DFT results

compound, symmetry, functional, compression modulus [GPa]
rhombohedral SrNi2(AsO4)2, R-3, r2SCAN+U, 73